DFT results

[r2SCAN] ordered Hf0.5Zr0.5C (space group P4/mmm, no. 123), calculated at 300 K: third- to second-order force ratio F3/F2 in percent at classical thermal displacements = 9, four-phonon percentage of the total scattering rate of heat-carrying phonons = 4, off-diagonal contribution to lattice thermal conductivity in percent = 0.00